Simulation summary

SnC2N2Se2 (P-1)
functional: r²SCAN+rVV10
ΔH_f: 0.2 eV/atom

CSb2Ti4 (I4/mmm)
functional: r²SCAN
ΔH_f: -0.7 eV/atom

H6OsTh (R-3m)
functional: SevenNet-l3i5 (machine-learned potential)
ΔH_f: -0.4 eV/atom

C3NTi2V2 (Cmmm)
functional: r²SCAN
ΔH_f: -1.0 eV/atom

topaz-type Al2F2GeO4
functional: HSE
ΔH_f: -2.9 eV/atom

Pt4Sr5 (C2/m)
functional: MACE-MPA-0 (machine-learned potential)
ΔH_f: -0.8 eV/atom

Ag2Se3Te (Cc)
functional: r²SCAN+rVV10
ΔH_f: -0.1 eV/atom

Cs2GaKSb2 (Ibam)
functional: r²SCAN+rVV10
ΔH_f: -0.6 eV/atom

CuPt4 (I4/m)
functional: GGA-PBEsol
ΔH_f: -0.1 eV/atom

FeHfMnTa (F-43m)
functional: r²SCAN
ΔH_f: -0.1 eV/atom

MnO8Ta2Zn (C2)
functional: r²SCAN+U
ΔH_f: -2.6 eV/atom

Al4PAs3 (C2/m)
functional: HSE
ΔH_f: -0.3 eV/atom

Cu2Ga2YZr (P-6m2)
functional: r²SCAN
ΔH_f: -0.5 eV/atom

NiCu5In2 (P4/mmm)
functional: r²SCAN
ΔH_f: 0.0 eV/atom

GaPSi (R3m)
functional: WC
remark: doubtful: it includes the strain energy of another functional's geometry
ΔH_f: -0.2 eV/atom

CoGa2Mn (P4/mmm)
functional: r²SCAN
ΔH_f: -0.2 eV/atom

InS3Tl3 (P21/m)
functional: r²SCAN+rVV10
ΔH_f: -0.6 eV/atom

Al3Ir (Pm-3n)
functional: TM
ΔH_f: -0.6 eV/atom

Co2RuY2 (C2/c)
functional: r²SCAN
ΔH_f: -0.2 eV/atom

Co6HfSi6TaTi (Fmm2)
functional: HSE
ΔH_f: -0.5 eV/atom

MgO8P2SnSr (P-1)
functional: r²SCAN
ΔH_f: -2.6 eV/atom

Bi2NiPdO6 (P21/c)
functional: r²SCAN+U
ΔH_f: -1.1 eV/atom

AlHf2N5TiW (Imm2)
functional: MACE-MPA-0 (machine-learned potential)
ΔH_f: -1.2 eV/atom

Ga2Pd6Sb (P-62m)
functional: r²SCAN
ΔH_f: -0.5 eV/atom